First-principles data

| crystal | symmetry | method | remark | result |
|---|---|---|---|---|
| C9H7P3 | P-1 | rVV10 | - | conventional cell volume 493.0 Å³; number of atoms in the cell 38 |
| SrCaTi2O6 | No. 99 | PBE+U | doubtful | conventional cell volume 122.2 Å³; number of formula units Z 1 |
| Sb3Te4 | No. 166 | r²SCAN+D3(BJ) | - | conventional cell volume (hexagonal axes) 670.1 Å³; number of atoms in the cell 21; volume per atom 31.91 Å³ |
| Co7CuNi2 | No. 156 | DFT-r2SCAN | - | conventional cell volume 107.5 Å³; number of atoms in the cell 10 |
| Sc4Sb3Se | No. 65 | vdW-DF3-opt2 | - | conventional cell volume (16 atoms) 378.9 Å³ |
| Sr3YFe4O12 | No. 38 | r²SCAN+U | - | conventional cell volume 485.2 Å³; number of atoms in the cell 40; volume per atom 12.13 Å³ |
| SrCaYAgSe4 | No. 10 | DFT-PBEsol | - | conventional cell volume (Z = 1) 202.3 Å³ |
| PtTeSe | No. 156 | rev-vdW-DF2 | - | conventional cell volume (3 atoms) 67.78 Å³ |
| NiAuSn4 | No. 123 | DFT-HSE06 | - | conventional cell volume (6 atoms) 135.7 Å³; volume per atom 22.62 Å³ |
| TaNiAl | P-6m2 | MACE-MPA-0 (machine-learned potential) | - | conventional cell volume 43.20 Å³; number of atoms in the cell 3; volume per atom 14.40 Å³ |
| PbSi5C3Ge3 | No. 156 | DFT-PBEsol | - | conventional cell volume 187.7 Å³; number of formula units Z 1 |
| NiPtPoO6 | No. 102 | r²SCAN+U | - | conventional cell volume 208.3 Å³; number of atoms in the cell 18 |
| MnFeNi6 | No. 65 | MEAM (force field) | - | conventional cell volume (32 atoms) 360.6 Å³ |
| Bi8Te9S3 | No. 6 | PET-OMAD-S+D3(BJ) (machine-learned potential) | - | conventional cell volume (20 atoms) 589.2 Å³ |
| AlN | F-43m | PET-OMat-S (machine-learned potential) | - | conventional cell volume 85.30 Å³; number of formula units Z 4 |
| CaPdZn | Imma | DFT-PBEsol | - | conventional cell volume 220.5 Å³; number of formula units Z 4 |
| CaBe(CO3)F2 | Pm | DFT-r2SCAN | - | conventional cell volume (16 atoms) 182.4 Å³; volume per atom 11.40 Å³ |
| Cs3BrI2 | No. 164 | DFT-HSE06 | - | conventional cell volume 336.9 Å³; number of formula units Z 1; volume per atom 56.15 Å³ |
| MoOF | No. 31 | r²SCAN+U | - | conventional cell volume (6 atoms) 77.94 Å³; volume per atom 12.99 Å³ |
| spinel zinc aluminum sulfide | - | DFT-r2SCAN | - | conventional cell volume (56 atoms) 1005 Å³ |
| Cs2AlInC4O12 | No. 2 | rMS-RPBEl | - | conventional cell volume 302.4 Å³; number of formula units Z 1; volume per atom 15.12 Å³ |
| PdCu3 | No. 194 | MEAM (force field) | - | conventional cell volume (Z = 2) 96.25 Å³ |
| NiAs-type PtSb | P63/mmc | PET-OMat-S (machine-learned potential) | - | conventional cell volume (Z = 2) 85.43 Å³ |
| BaPt2Ge | P63/mmc | DFT-PBEsol | - | conventional cell volume 184.0 Å³; number of formula units Z 2; volume per atom 23.00 Å³ |